Within r2SCAN meta-GGA, ScZr2 in P6_3/mmc (spin-orbit: if heavy) is found to have a logarithmic average phonon frequency ω_log in r2SCAN, including any spin-orbit correction of 12.5 meV, a London magnetic penetration depth of the defect-free crystal (r2SCAN plus any SOC correction) of 71 nm, a clean-limit coherence length (r2SCAN, with any SOC correction) of 22 nm, a superconducting gap variation across the Fermi surface (r2SCAN, SOC-corrected where applicable) of 47 % and a product λ⟨ω²⟩ of EPC constant and mean square phonon frequency in r2SCAN, with any SOC correction of 206 meV². Within r2SCAN meta-GGA, Li2MgB4 in R-3m (spin-orbit: if heavy) is found to have a logarithmic average phonon frequency ω_log in r2SCAN, including any spin-orbit correction of 59.4 meV, a London magnetic penetration depth of the defect-free crystal (r2SCAN plus any SOC correction) of 50 nm, a clean-limit coherence length (r2SCAN, with any SOC correction) of 71 nm, a superconducting gap variation across the Fermi surface (r2SCAN, SOC-corrected where applicable) of 194 %, a product λ⟨ω²⟩ of EPC constant and mean square phonon frequency in r2SCAN, with any SOC correction of 2536 meV² and a B_c(0 K) of 72 mT.